Computed values

HSE06 with r2SCAN's spin-orbit shift run on vertical PtS₂/WSe₂ heterostructure of monolayers finished: calculated lower sheet's gap = 1.72 eV, calculated upper sheet's gap = 2.62 eV
HSE06 with r2SCAN's spin-orbit shift run on vertical SnSe₂/TiNBr heterostructure of monolayers finished: calculated lower sheet's gap = 1.60 eV, calculated upper sheet's gap = 1.45 eV
HSE06 with r2SCAN's spin-orbit shift run on vertical PtTeS/HfNBr heterostructure of monolayers finished: calculated lower sheet's gap = 2.97 eV, calculated upper sheet's gap = 1.23 eV
HSE06 with r2SCAN's spin-orbit shift run on HfS3 on WSeTe (remark: unreliable, as it has next to no gap) finished: calculated lower sheet's gap = 1.49 eV, calculated upper sheet's gap = 1.94 eV
HSE06 with r2SCAN's spin-orbit shift run on PtSSe on GeI2 finished: calculated lower sheet's gap = 2.66 eV, calculated upper sheet's gap = 2.11 eV
HSE06 with r2SCAN's spin-orbit shift run on vertical BiOCl/W₀.₇₅Mo₀.₂₅S₂ heterostructure of monolayers finished: calculated lower sheet's gap = 2.05 eV, calculated upper sheet's gap = 3.51 eV